First-principles data

compound	functional	remark	calculated band gap (tail states excluded) [eV]
a-S-Sb-Te-As-Ge (25 at.% Sb, 19.1 at.% Te, 14 at.% As and 12 at.% Ge, balance S)	HSE06 hybrid DFT	a learned potential made the glass	1.702
a-S-Se-Ge (26.4 at.% Se and 20 at.% Ge, balance S)	HSE06 hybrid DFT	a learned potential made the glass	2.880